DFT results

Q: What does r²SCAN give for PdNb2Se5 (space group C2/m)?
A: The volume per atom is 21.8 Å³ per atom.